Simulation summary

## HoScO3 (holmium scandate) (Cm, #8)
DFT-r2SCAN results
unit cell volume: 368.1 Å³
number of atoms in the cell: 30

## TiHf3O8 (P-4m2, #115)
DFT-PBE results
volume of the unit cell: 132.6 Å³
number of formula units Z: 1
volume per atom: 11.05 Å³

## Nb2TiCN2 (I4/mmm, #139)
DFT-PBEsol results
cell volume: 124.4 Å³
number of formula units Z: 2
volume per atom: 10.37 Å³

## ZnPbSe2 (Cm, #8)
rVV10 results
volume of the conventional unit cell: 238.0 Å³
number of atoms in the cell: 8

## SnCuOF7 (P-1, #2)
r2SCAN+rVV10 results
unit-cell volume: 751.2 Å³
number of formula units Z: 6

## ZnRbSbI6 (P312, #149)
DFT-r2SCAN results
unit cell volume: 409.5 Å³
number of atoms in the cell: 9

## Ti2ZrBa3O9 (Amm2, #38)
PET-OMAD-S (machine-learned potential) results
cell volume (Z = 2): 397.3 Å³
volume per atom: 13.24 Å³

## VNi7O8 (Fm-3m, #225)
r2SCAN+U results
unit-cell volume (64 atoms): 595.2 Å³

## monoclinic HfO2 (P21/c)
SevenNet-0+D3(BJ) (machine-learned potential) results
unit cell volume (Z = 4): 136.6 Å³
volume per atom: 11.38 Å³

## TiNi4SiO8 (F-43m, #216)
DFT-r2SCAN results
volume of the conventional unit cell: 548.4 Å³
number of formula units Z: 4

## Cu2Ti2GeSi (I4mm, #107)
DFT-r2SCAN results
unit cell volume: 169.0 Å³
number of formula units Z: 2

## BiBaPS4 (C2/m, #12)
DFT-r2SCAN results
cell volume V (Z = 4): 737.1 Å³
volume per atom: 26.32 Å³